formula & symmetry & theory & result \\
\hline
η-carbide W3Ni3C & - & DFT-r2SCAN & current spin polarization (I_maj − I_min)/(I_maj + I_min) 0.00 %; minimum plasma frequency over all directions 1.91 eV; largest principal plasma frequency 1.91 eV; ρλ figure of merit 21.1 10⁻¹⁶ Ω m²; ρλ figure of merit along the optimum axis 21.1 10⁻¹⁶ Ω m²; worst-axis ρλ product 21.1 10⁻¹⁶ Ω m² \\
BeB2 & P6/mmm & DFT-r2SCAN & current spin polarization (I_maj − I_min)/(I_maj + I_min) 0.00 %; minimum plasma frequency over all directions 8.52 eV; largest principal plasma frequency 11.98 eV; ρλ figure of merit 7.1 10⁻¹⁶ Ω m²; ρλ figure of merit along the optimum axis 5.3 10⁻¹⁶ Ω m²; worst-axis ρλ product 8.5 10⁻¹⁶ Ω m² \\
Sc3SiS2 & Immm & DFT-r2SCAN & current spin polarization (I_maj − I_min)/(I_maj + I_min) 0.00 %; minimum plasma frequency over all directions 3.89 eV; largest principal plasma frequency 4.49 eV; ρλ figure of merit 19.3 10⁻¹⁶ Ω m²; ρλ figure of merit along the optimum axis 17.2 10⁻¹⁶ Ω m²; worst-axis ρλ product 21.3 10⁻¹⁶ Ω m² \\
Ag3Zn5Al3 & P3m1 & DFT-r2SCAN & current spin polarization (I_maj − I_min)/(I_maj + I_min) 0.00 %; minimum plasma frequency over all directions 5.90 eV; largest principal plasma frequency 6.56 eV; ρλ figure of merit 14.0 10⁻¹⁶ Ω m²; ρλ figure of merit along the optimum axis 13.9 10⁻¹⁶ Ω m²; worst-axis ρλ product 14.3 10⁻¹⁶ Ω m² \\
Nb2O3F3 & C2/c & DFT-r2SCAN & current spin polarization (I_maj − I_min)/(I_maj + I_min) 69 %; minimum plasma frequency over all directions 2.34 eV; largest principal plasma frequency 3.48 eV; ρλ figure of merit 25.9 10⁻¹⁶ Ω m²; ρλ figure of merit along the optimum axis 19.7 10⁻¹⁶ Ω m²; worst-axis ρλ product 38.5 10⁻¹⁶ Ω m² \\
V3GeC2 & P63/mmc & DFT-r2SCAN & current spin polarization (I_maj − I_min)/(I_maj + I_min) 0.00 %; minimum plasma frequency over all directions 2.83 eV; largest principal plasma frequency 3.97 eV; ρλ figure of merit 11.5 10⁻¹⁶ Ω m²; ρλ figure of merit along the optimum axis 10.1 10⁻¹⁶ Ω m²; worst-axis ρλ product 15.8 10⁻¹⁶ Ω m² \\
InSbSe4 & P2/m & r²SCAN+rVV10 & current spin polarization (I_maj − I_min)/(I_maj + I_min) 0.00 %; RMS Fermi velocity v_F,rms 2.75 10⁵ m/s; minimum plasma frequency over all directions 0.73 eV; ρλ figure of merit 186.0 10⁻¹⁶ Ω m²; ρλ figure of merit along the optimum axis 122.6 10⁻¹⁶ Ω m²; worst-axis ρλ product 285.2 10⁻¹⁶ Ω m² \\
Li2SrAg2 & P4/mmm & DFT-r2SCAN & current spin polarization (I_maj − I_min)/(I_maj + I_min) 0.00 %; minimum plasma frequency over all directions 4.69 eV; largest principal plasma frequency 5.58 eV; ρλ figure of merit 16.3 10⁻¹⁶ Ω m²; ρλ figure of merit along the optimum axis 14.1 10⁻¹⁶ Ω m²; worst-axis ρλ product 17.8 10⁻¹⁶ Ω m² \\